Calculations on Sn2ZnCdCu4S8 [P-42m] with r²SCAN yield a volume of the conventional unit cell of 328.2 Å³ and a number of atoms in the cell of 16.